First-principles data

Compound; Space group; Case; Method; Remark; Result
MoMgBa2O6; Fm-3m; conduction electrons; r2SCAN + SOC; -; "highest power factor over relaxation time (300 K) 16 ×10¹⁰ W/(m K² s); highest power factor over relaxation time (600 K) 39 ×10¹⁰ W/(m K² s); highest power factor over relaxation time (900 K) 51 ×10¹⁰ W/(m K² s)"
AlKTe2; I4/mcm; conduction electrons; r2SCAN + SOC; -; "highest power factor over relaxation time (300 K) 7.8 ×10¹⁰ W/(m K² s); highest power factor over relaxation time (600 K) 21 ×10¹⁰ W/(m K² s); highest power factor over relaxation time (900 K) 34 ×10¹⁰ W/(m K² s)"
C3H9Li2NO7S; P-1; conduction electrons; r2SCAN + SOC; The electrons are so heavy that they may hop rather than move in bands, which the calculation assumes; "highest power factor over relaxation time (300 K) 2.7 ×10¹⁰ W/(m K² s); highest power factor over relaxation time (600 K) 2.1 ×10¹⁰ W/(m K² s); highest power factor over relaxation time (900 K) 1.7 ×10¹⁰ W/(m K² s)"
BiLaSrBaO6; P-1; hole carriers; r2SCAN + SOC; -; "highest power factor over relaxation time (300 K) 11 ×10¹⁰ W/(m K² s); highest power factor over relaxation time (600 K) 19 ×10¹⁰ W/(m K² s); highest power factor over relaxation time (900 K) 23 ×10¹⁰ W/(m K² s)"
2H-molybdenum(IV) telluride; P6_3/mmc; conduction electrons; HSE06 + SOC; -; "highest power factor over relaxation time (300 K) 23 ×10¹⁰ W/(m K² s); highest power factor over relaxation time (600 K) 59 ×10¹⁰ W/(m K² s); highest power factor over relaxation time (900 K) 83 ×10¹⁰ W/(m K² s)"
dilithium metasilicate; Cmc2_1; hole carriers; HSE06 + SOC; -; "highest power factor over relaxation time (300 K) 15 ×10¹⁰ W/(m K² s); highest power factor over relaxation time (600 K) 34 ×10¹⁰ W/(m K² s); highest power factor over relaxation time (900 K) 39 ×10¹⁰ W/(m K² s)"
lanthanum aluminium oxide; I4/mcm; hole carriers; r2SCAN + SOC; -; "highest power factor over relaxation time (300 K) 39 ×10¹⁰ W/(m K² s); highest power factor over relaxation time (600 K) 73 ×10¹⁰ W/(m K² s); highest power factor over relaxation time (900 K) 88 ×10¹⁰ W/(m K² s)"
Zr3Ba4O10; I4/mmm; conduction electrons; HSE06 + SOC; -; "highest power factor over relaxation time (with a coefficient of at least 100 microvolt per K, 300 K) 5.8 ×10¹⁰ W/(m K² s); highest power factor over relaxation time (with a coefficient of at least 100 microvolt per K, 600 K) 14 ×10¹⁰ W/(m K² s)"
bismuth(III) iodide; P-31m; hole carriers; HSE06 + SOC; -; "highest power factor over relaxation time (300 K) 12 ×10¹⁰ W/(m K² s); highest power factor over relaxation time (600 K) 23 ×10¹⁰ W/(m K² s); highest power factor over relaxation time (900 K) 30 ×10¹⁰ W/(m K² s)"
C16H14K2N6O5; C2; hole carriers; r2SCAN + SOC; The holes are so heavy that they may hop rather than move in bands, which the calculation assumes; "highest power factor over relaxation time (300 K) 4.1 ×10¹⁰ W/(m K² s); highest power factor over relaxation time (600 K) 4.8 ×10¹⁰ W/(m K² s); highest power factor over relaxation time (900 K) 4.4 ×10¹⁰ W/(m K² s)"
orpiment (As2S3); P21/c; holes; HSE06 + SOC; -; "highest power factor over relaxation time (300 K) 8.6 ×10¹⁰ W/(m K² s); highest power factor over relaxation time (600 K) 20 ×10¹⁰ W/(m K² s); highest power factor over relaxation time (900 K) 28 ×10¹⁰ W/(m K² s)"
C5A3 (C5A3); -; conduction electrons; HSE06 + SOC; -; "highest power factor over relaxation time (300 K) 2.7 ×10¹⁰ W/(m K² s); highest power factor over relaxation time (600 K) 7.6 ×10¹⁰ W/(m K² s); highest power factor over relaxation time (900 K) 14 ×10¹⁰ W/(m K² s)"
Mg2CdZnO4; I-42m; holes; HSE06 + SOC; -; "highest power factor over relaxation time (300 K) 15 ×10¹⁰ W/(m K² s); highest power factor over relaxation time (600 K) 39 ×10¹⁰ W/(m K² s); highest power factor over relaxation time (900 K) 51 ×10¹⁰ W/(m K² s)"
InCuSiTe4; I-4; conduction electrons; r2SCAN + SOC; The undoped crystal's own electrons and holes change the coefficient by 10 μV/K or more up to 10¹⁸ per cm³ at 900 K, and the second set's often at heavier doping and lower temperature too. Those values hang on the gap, and on giving electrons and holes the same relaxation time. r2SCAN usually makes a gap too narrow. HSE06 gives these bands a gap of 1.51 eV; "highest power factor over relaxation time (300 K) 12 ×10¹⁰ W/(m K² s); highest power factor over relaxation time (600 K) 36 ×10¹⁰ W/(m K² s); highest power factor over relaxation time (900 K) 59 ×10¹⁰ W/(m K² s)"
silicon(II) sulfide; Cmc2_1; conduction electrons; HSE06 + SOC; -; "highest power factor over relaxation time (300 K) 6.8 ×10¹⁰ W/(m K² s); highest power factor over relaxation time (600 K) 18 ×10¹⁰ W/(m K² s); highest power factor over relaxation time (900 K) 30 ×10¹⁰ W/(m K² s)"
GaZn3AgS5; P1; hole carriers; r2SCAN + SOC; -; "highest power factor over relaxation time (300 K) 7.3 ×10¹⁰ W/(m K² s); highest power factor over relaxation time (600 K) 17 ×10¹⁰ W/(m K² s); highest power factor over relaxation time (900 K) 21 ×10¹⁰ W/(m K² s)"